With GGA-PBEsol, we obtain for orthorhombic NiRu$_3$Co$_4$ intermetallic (space group C222) a K$_0$ of 273 GPa.
Calculations on LuZr2N3 (space group Immm) with r²SCAN yield a K$_0$ of 239 GPa.
With r²SCAN, we obtain for tetragonal Y$_2$MnNi$_3$Ga$_4$ intermetallic (space group P$\bar{4}$m2) a K$_0$ of 109 GPa.
Calculations on tetragonal MgVRu$_2$ intermetallic (space group P4/mmm) with PET-MAD-S 1.6 (machine-learned potential) yield a K$_0$ of 170 GPa.